niobium selenide (Nb₃Se) (#223) was studied in DFT-r2SCAN, where its unit cell volume equals 135.5 Å³ and its number of formula units Z equals 2. TiCuAl₄ intermetallic (#123) was studied in DFT-PBEsol, where its volume of the conventional unit cell equals 106.3 Å³, its number of formula units Z equals 1 and its volume per atom equals 17.72 Å³. AgAu₃Sn₂Ti₂Te₈ (#5) was studied in DFT-PBEsol, where its unit cell volume (Z = 2) equals 1030 Å³. rubidium iridium antimonide (RbIr₂Sb₂) (#139) was studied in DFT-r2SCAN, where its conventional cell volume equals 265.7 Å³, its number of formula units Z equals 2 and its volume per atom equals 26.57 Å³. Fe₃CoPt₃Ni₅ intermetallic (#25) was studied in MACE-MPA-0 (machine-learned potential), where its unit cell volume equals 150.5 Å³ and its number of formula units Z equals 1. TaB₂ (tantalum diboride) (#65) was studied in PET-OMAD-S (machine-learned potential), where its unit cell volume equals 54.20 Å³ and its number of atoms in the cell equals 6. Within DFT-PBEsol, ordered Ba₀.₆Sr₀.₄TiO₃ (#12) is found to have a cell volume (50 atoms) of 611.5 Å³. HfPd₄Al₃ intermetallic (#166) was studied in r2SCAN-L, where its unit cell volume (hexagonal axes, 24 atoms) equals 369.8 Å³. Within DFT-r2SCAN, potassium sodium aluminum hydride (KNaAl₂H₈) (#148) is found to have a unit cell volume (hexagonal axes) of 519.8 Å³ and a number of formula units Z of 3. Sr₂RhZn intermetallic (#160) was studied in MACE-MPA-0 (machine-learned potential), where its volume of the conventional unit cell (hexagonal axes, Z = 3) equals 395.2 Å³. Within DFT-PBE, iron ruthenium zinc germanide (FeRu₃Zn₂Ge₂) (#107) is found to have a conventional cell volume of 219.1 Å³ and a number of atoms in the cell of 16. Within DFT-PBEsol, Cu6GaSn (Pmm2) is found to have a unit cell volume of 103.6 Å³ and a number of atoms in the cell of 8.